1. VZnBr₄ (#12): r2SCAN+D3(BJ) (remark: not the ground state) unit cell volume 303.3 Å³, number of atoms in the cell 12
2. NbFe2 (P6222): r2SCAN+rVV10 unit cell volume 126.1 Å³, number of atoms in the cell 9
3. Li₄MoO₅ (#79): r2SCAN unit cell volume (Z = 2) 177.0 Å³
4. TiWO₅ (#107): PBEsol unit cell volume (14 atoms) 242.6 Å³
5. Mg₂CuGa₃ (#194): r2SCAN unit cell volume (Z = 2) 199.8 Å³
6. cuprite (Cu₂O): PBE unit cell volume 79.98 Å³, number of atoms in the cell 6, volume per atom 13.33 Å³
7. Sc₂FeOs₃ (#194): r2SCAN unit cell volume (Z = 2) 192.8 Å³
8. SrCaAuBi (#216): PBEsol unit cell volume (16 atoms) 453.1 Å³, volume per atom 28.32 Å³
9. ZnZr₃ (#194): SG4 unit cell volume 159.7 Å³, number of atoms in the cell 8, volume per atom 19.96 Å³
10. SnIn₄Se₇ (#164): LDA unit cell volume (12 atoms) 288.2 Å³, volume per atom 24.02 Å³
11. Ag₁₆PdTa₁₅O₄₈ (#148): r2SCAN unit cell volume (hexagonal axes) 2887 Å³, number of formula units Z 3
12. Mg₂ZrTiO₆ (#123): PBE unit cell volume 126.7 Å³, number of formula units Z 1
13. Co4Pd2PtMn2 (C2/m): PBEsol unit cell volume (Z = 2) 227.0 Å³
14. rutile NiF₂: PBE unit cell volume (6 atoms) 69.33 Å³
15. TiCu₂ (#139): r2SCAN unit cell volume (6 atoms) 79.08 Å³
16. Pb3MgS4 (R-3m): r2SCAN+rVV10 unit cell volume (hexagonal axes, 24 atoms) 576.2 Å³